Compound  Space group  System  Functional  Remark  Result
Y3ScO6  Ia-3  Y-on-Sc antisite, in the growth regime where the defect forms most readily  r2SCAN with HSE06 band edges  Its formation energy is below zero at every Fermi level, so either the crystal takes up this defect in bulk, or a competing phase that would limit it isn't listed  ΔEf(q = 0) with the Fermi energy at the VBM -0.25 eV; ΔEf(q = -1) with the Fermi energy at the VBM 4.90 eV; ΔEf(q = -2) with the Fermi energy at the VBM 10.18 eV
C6H4CsNO3  P21/c  F at the O position, position 4e, fractional coordinates 0.14, 0.49, 0.16, with the crystal's decomposition phases as atomic reservoirs  r2SCAN+rVV10 with HSE06 band edges  further charges may be stable  ΔEf(q = 0) with the Fermi energy at the VBM 1.88 eV; ΔEf(q = -1) with the Fermi energy at the VBM 6.36 eV
BiGa2S4  P4/nnc  Cl at the S position, in the growth regime where the defect forms most readily  r2SCAN with HSE06 band edges  further charges may be stable  ΔEf(q = +1) with the Fermi energy at the VBM -1.02 eV; ΔEf(q = -1) with the Fermi energy at the VBM 3.48 eV
ordered CdTe0.25Se0.75  P-43m  In at the Cd position, in the growth regime where the defect forms most readily  r2SCAN+rVV10 with HSE06 band edges  further charges may be stable  ΔEf(q = +1) with the Fermi energy at the VBM -1.08 eV; ΔEf(q = 0) with the Fermi energy at the VBM 0.31 eV